Within SCAN, PbHfS3 (Pm-3m) is found to have a volume of the conventional unit cell (5 atoms) of 119.0 Å³.

Within DFT (r2SCAN), AsAuTe (C2/m) is found to have a volume of the conventional unit cell (12 atoms) of 307.7 Å³.

Within DFT (r2SCAN), Mg2IrPt9 (P4/mmm) is found to have a volume of the conventional unit cell (12 atoms) of 181.4 Å³.

As2La4PSb (P4/mmm) was studied in DFT (PBEsol), where its volume of the conventional unit cell equals 235.2 Å³ and its number of formula units Z equals 1.

Within MS1, Ba2Se3 (Cmc21) is found to have a volume of the conventional unit cell of 678.6 Å³ and a number of formula units Z of 4.

Within DFT-LDA, Mo4S3Te5 (Cm) is found to have a volume of the conventional unit cell of 514.9 Å³ and a number of formula units Z of 2.

melilite-type Ba2Ge2O7Zn was studied in PET-MAD-S 1.6 (machine-learned potential), where its volume of the conventional unit cell (Z = 2) equals 389.4 Å³.

Within DFT (PBEsol), CsI6RbSr2 (P4/mmm) is found to have a volume of the conventional unit cell of 508.0 Å³ and a number of formula units Z of 1.